RbAg₂ReBr₈ (space group P1̄) / r²SCAN+rVV10 / unit cell volume: 349.4 Å³ / number of atoms in the cell: 12
CsLa₂I₅ (space group C2/m) / r²SCAN+rVV10 / unit cell volume: 665.3 Å³ / number of atoms in the cell: 16
demicheleite-(Cl) (bismuth sulfochloride) / revPBE+D3 / unit cell volume: 295.2 Å³ / number of formula units Z: 4
Pb₆SiGeO₂ (space group P4/mmm) / DFT (LDA) / unit cell volume: 232.1 Å³ / number of formula units Z: 1
tantalum diarsenide (space group C2/m) / MACE-MPA-0 (machine-learned potential) / unit cell volume (Z = 4): 218.8 Å³ / volume per atom: 18.24 Å³
CoNi₂Cu (space group P4/mmm) / SevenNet-0 (machine-learned potential) / unit cell volume: 45.16 Å³ / number of formula units Z: 1 / volume per atom: 11.29 Å³
KZnScS3 (space group Cmcm) / r²SCAN+rVV10 / unit cell volume (24 atoms): 530.2 Å³
γ-copper(I) bromide / vdW-DF-cx / unit cell volume: 178.2 Å³ / number of atoms in the cell: 8
Co₃Pd (space group Imm2) / SevenNet-0 (machine-learned potential) / unit cell volume: 97.80 Å³ / number of atoms in the cell: 8 / volume per atom: 12.22 Å³
Pb₂SnTiO₆ (space group P4/mmm) / DFT (PBE) / unit cell volume (Z = 1): 132.2 Å³
Ti₂GeSi₃ (space group C2) / DFT (r2SCAN) / unit cell volume: 173.2 Å³ / number of formula units Z: 2
HfZr₂TaN₄ (space group P2/m) / hybrid DFT (HSE06) / unit cell volume: 91.25 Å³ / number of atoms in the cell: 8 / volume per atom: 11.41 Å³